DFT results

Si2CGe (R3m); PET-OMat-S (machine-learned potential); unit cell volume (hexagonal axes): 184.1 Å³; number of atoms in the cell: 12; volume per atom: 15.34 Å³
LiNbO3-type lithium osmate; r2SCAN; unit cell volume (hexagonal axes): 293.4 Å³; number of atoms in the cell: 30